Simulation summary

At the r²SCAN with the gap of HSE06, with independent particles level, Ga₂Ca₃O₆ (P2₁, #4) shows a thin-film extinction coefficient (k) at λ = 193 nm of 0.28 and a n_film(193 nm) of 2.07.
At the r²SCAN with the gap of HSE06, with independent particles level, Ba₃Cr₂O₈ (barium chromate(V)) (R3̄m, #166) shows a thin-film extinction coefficient (k) at λ = 193 nm of 0.35 and a n_film(193 nm) of 2.26.
According to r²SCAN, with independent particles, NiVSi (Pnma, #62) has a thin-film extinction coefficient (k) at λ = 193 nm of 1.92, a n_film(193 nm) of 1.89 and a thickness needed to block 193 nm light to OD 3 of 55 nm.
At the r²SCAN, with independent particles level, AlNi₂Ca (Pmma, #51) shows a thin-film extinction coefficient (k) at λ = 193 nm of 1.45 and a n_film(193 nm) of 0.99.